Simulation summary

When IrSnSe4 in P-1 is calculated with optPBE-vdW, the calculated band gap is 0.00 eV.
We ran HSE06+D3 on BiSb2S5 in No. 12 and found that its calculated band gap is 1.30 eV.
We ran GW (G₀W₀@HSE06) on HfRb2Cl6 in No. 164 and found that its calculated band gap is 7.30 eV.
When WMo2S6 in P-6m2 is calculated with HSE06, the calculated band gap is 1.43 eV.
When Mo2PtAu in Cmmm is calculated with HSE06, the calculated band gap is 0.00 eV.
We ran DD-r2SCANH with spin-orbit coupling on Ca2NI in No. 194 and found that its calculated band gap is 3.84 eV.
We ran r2SCAN on ReTa2B2 in No. 127 and found that its calculated band gap is 0.00 eV.
We ran HSE06 on the RuMoWV (110) surface in No. 216 (6.5 Å thick layer) and found that its calculated band gap is 0.00 eV.
When Zn2Ca3As4 in No. 12 is calculated with HSE06, the calculated band gap is 0.00 eV.
When CsCl-type AlPd ((001) biaxial strain, ε = -0.8%) is calculated with GW (G₀W₀@PBEsol), the calculated band gap is 0.00 eV.
When AuAg2Sb4 in No. 12 ((001) biaxial strain, ε = +0.5%) is calculated with HISS, the calculated band gap is 0.00 eV.
When ScSrLiCl6 in No. 163 is calculated with r2SCAN+rVV10, the calculated band gap is 4.48 eV.
When GaInCs2H4 in No. 38 is calculated with HISS, the calculated band gap is 1.62 eV.
When TiZnN2 in No. 122 ((001) biaxial strain, ε = +4.5%) is calculated with PBEsol, the calculated band gap is 1.79 eV.
When BeCu2SiTe4 in No. 121 is calculated with HSE06, the calculated band gap is 0.82 eV.
We ran HSE06 on AuCaAs in No. 187 (under uniaxial strain of +2.4% in the [1-100] direction, other dimensions fixed) and found that its calculated band gap is 0.00 eV.